Simulation summary

According to hybrid DFT (HSE06), a substitutional potassium impurity at the barium site in double perovskite Ba2InNbO6 has a charge-state transition level (-1/+1) referenced to the VBM of 0.51 eV and a charge-state transition level (-1/+1) under the CBM of 4.61 eV. At the DFT (r2SCAN) level, orthorhombic Ra2ThO4 (Pbam) shows an electron band mass of 0.50 m0.